Fr2HgTe2 (space group C2/m)
functional: r²SCAN+rVV10
mean Bader basin volume (Fr): 45.9 Å³
mean Bader basin volume (Hg): 37.0 Å³
mean Bader basin volume (Te): 52.9 Å³